r2SCAN+rVV10 predicts that orthorhombic Ba1 N2 Si1 (Cmce, orthorhombic) has a theoretical density of 5.33 g cm⁻³, an energy relative to competing phases of -134 meV per atom and a cohesive energy of the solid of 5.61 eV per atom.
r²SCAN predicts that orthorhombic Ge4 La2 Rh5 (Fmmm, orthorhombic) has a shortest Rh–Ge bond length of 2.43 Å and a shortest La–Ge bond length of 3.27 Å.
r²SCAN gives tetragonal V1 Zn1 (P4/nmm, tetragonal) a theoretical density of 6.88 g cm⁻³, an energy relative to competing phases of 122 meV per atom, a cohesive energy of the solid of 3.02 eV per atom and a density of states at the Fermi level of 0.62 per eV per atom.
r2SCAN+rVV10 gives monoclinic Cs3 O3 Sc1 (P2$_1$/c, monoclinic) an energy above hull (E$_{hull}$) of 2 meV per atom, a cohesive energy of the solid of 4.42 eV per atom and a theoretical density of 4.82 g cm⁻³.
r²SCAN predicts that tetragonal Mn3 Nb1 Pd12 (P4/mmm, tetragonal) has an avg. Bader vol. (Nb) of 12.5 Å^3, an avg. Bader vol. (Mn) of 11.0 Å^3 and an avg. Bader vol. (Pd) of 16.2 Å^3.
r²SCAN predicts that orthorhombic Ag1 Al2 Au2 Mg1 Y3 (Amm2, orthorhombic) has an elastic stiffness constant C$_{11}$ of 108 GPa, an elastic stiffness constant C$_{12}$ of 82.6 GPa, an elastic stiffness constant C$_{13}$ of 71.7 GPa, an elastic stiffness constant C$_{22}$ of 127 GPa, an elastic stiffness constant C$_{23}$ of 52.8 GPa and an elastic stiffness constant C$_{33}$ of 133 GPa.
r²SCAN gives orthorhombic Ag3 Al2 Sr1 (Cmcm, orthorhombic) an avg. Bader vol. (Sr) of 21.2 Å^3, an avg. Bader vol. (Ag) of 27.0 Å^3 and an avg. Bader vol. (Al) of 13.1 Å^3.
r²SCAN predicts that monoclinic Ba3 Ge4 Sn2 (C2/m, monoclinic) has a ρλ along the worst axis of 486 ×10⁻¹⁶ Ω m².